Simulation summary

Calculations on p-type transport in SrGaSn (P6₃/mmc, No. 194) with r2SCAN + spin-orbit coupling (remark: The undoped crystal's own electrons and holes change the coefficient by 10 μV/K or more up to 10²¹ per cm³ at 300 K, up to 10²¹ at 600 K and up to 10²¹ at 900 K, and the second set's often at heavier doping and lower temperature too. Those values, of which some even have their sign reversed, hang on the overlap, and on giving electrons and holes the same relaxation time. r2SCAN can close a real gap. HSE06 gives these bands no gap) yield a Seebeck coefficient at 300 K (doping 1e+18 per cm³) of -10 μV/K, a Seebeck coefficient at 300 K (doping 1e+19 per cm³) of -10 μV/K, a Seebeck coefficient at 300 K (doping 1e+20 per cm³) of -10 μV/K and a Seebeck coefficient at 300 K (doping 1e+21 per cm³) of 0 μV/K.
Calculations on pyrochlore Ce₂Ti₂O₇ with HSE yield a calculated band gap of 2.3 eV.